| compound | symmetry | system | functional | electronic heat capacity coefficient γ [mJ/(mol K²)] |
|---|---|---|---|---|
| orthorhombic LaCrC2 | No. 38 | P = 8 GPa | PBEsol+DMFT | 14.908 |